DFT results

According to r2SCAN meta-GGA, V8AlGe2 in C2/m has a closest V–V contact distance of 2.51 angstrom, a V–Ge nearest-neighbor distance of 2.55 angstrom and a V–Al nearest-neighbor distance of 2.57 angstrom.